Within PET-MAD-S 1.6+D3(BJ) (machine-learned potential), GaLiF₄ (R3̄m, no. 166) is found to have a volume of the unit cell (hexagonal axes, Z = 3) of 179.0 Å³.
Within EAM (force field), γ-TiAl (P4/mmm) is found to have a volume of the unit cell (2 atoms) of 34.78 Å³.
Within r2SCAN, AlInF₄ (I4/mcm, no. 140) is found to have a volume of the unit cell (24 atoms) of 328.3 Å³.
Within r2SCAN, Fe2P2O7 (C2/m) is found to have a volume of the unit cell (Z = 2) of 240.4 Å³.
Na4OAt2 (I4/mmm) was studied in r2SCAN+rVV10, where its volume of the unit cell equals 355.5 Å³ and its number of formula units Z equals 2.
CuAgAu₂ (Immm, no. 71) was studied in HSE06, where its volume of the unit cell equals 130.0 Å³ and its number of atoms in the cell equals 8.
Within r2SCAN, ZnRu₂La₂ (Immm, no. 71) is found to have a volume of the unit cell (Z = 2) of 213.8 Å³.
SnPtIrSiSb (P1, no. 1) was studied in r2SCAN+rVV10, where its volume of the unit cell (80 atoms) equals 1538 Å³.